V3Sn on diamond(001); r2SCAN meta-GGA; interfacial energy: 3.04 J m-2
lead tin sulfide (PbSnS3) (space group Pnma), 600 K; r2SCAN+rVV10; median v_g (heat carriers, lowest-κ direction): 1.2 km s⁻¹; τ_median of heat carriers along the axis of smallest κ: 13 ps